## Sn₇Ag₂Ba₃ (Cmmm)
r2SCAN meta-GGA results
ρλ figure of merit along the worst transport axis: 56.5 ×10⁻¹⁶ Ω m²

## Sr2RhGe (R3m)
r2SCAN+rVV10 results
ρλ figure of merit along the worst transport axis: 42.9 ×10⁻¹⁶ Ω m²

## Ga₇Mg₁₂Ba₂ (P3̄)
r2SCAN meta-GGA results
ρλ figure of merit along the worst transport axis: 34.4 ×10⁻¹⁶ Ω m²

## In₅Zn₂Mg₄ (P2/m)
r2SCAN meta-GGA results
ρλ figure of merit along the worst transport axis: 12.5 ×10⁻¹⁶ Ω m²

## In₄Ni₂Mg₃ (C2/m)
r2SCAN meta-GGA results
ρλ figure of merit along the worst transport axis: 16.6 ×10⁻¹⁶ Ω m²

## AlSc₂Y (Immm)
r2SCAN meta-GGA results
ρλ figure of merit along the worst transport axis: 22.6 ×10⁻¹⁶ Ω m²

## Nb₂Ta₃Ti₂ (C2/m)
r2SCAN meta-GGA results
ρλ figure of merit along the worst transport axis: 8.16 ×10⁻¹⁶ Ω m²

## Sn₄PtCo (R3̄m)
r2SCAN meta-GGA results
ρλ figure of merit along the worst transport axis: 19.8 ×10⁻¹⁶ Ω m²

## In₆Pt₁₀Pd (C2/m)
r2SCAN meta-GGA results
ρλ figure of merit along the worst transport axis: 26.6 ×10⁻¹⁶ Ω m²

## Al₃Zn₄AgSr₂ (P4̄m2)
r2SCAN meta-GGA results
ρλ figure of merit along the worst transport axis: 19.4 ×10⁻¹⁶ Ω m²

## BiPt2Se3 (P-3m1)
r2SCAN+rVV10 results
ρλ figure of merit along the worst transport axis: 18.4 ×10⁻¹⁶ Ω m²

## Zr6RuIr (I4/mmm)
r2SCAN meta-GGA results
ρλ figure of merit along the worst transport axis: 26.9 ×10⁻¹⁶ Ω m²

## Rh4Pt4Sn (I4/mmm)
r2SCAN meta-GGA results
ρλ figure of merit along the worst transport axis: 7.21 ×10⁻¹⁶ Ω m²

## Zr₆O (P3̄1c)
r2SCAN meta-GGA results
ρλ figure of merit along the worst transport axis: 52.7 ×10⁻¹⁶ Ω m²

## InRhBa₂ (Amm2)
r2SCAN meta-GGA results
ρλ figure of merit along the worst transport axis: 66.1 ×10⁻¹⁶ Ω m²

## La2IrAu3Al4 (P-4m2)
r2SCAN meta-GGA results
ρλ figure of merit along the worst transport axis: 55.8 ×10⁻¹⁶ Ω m²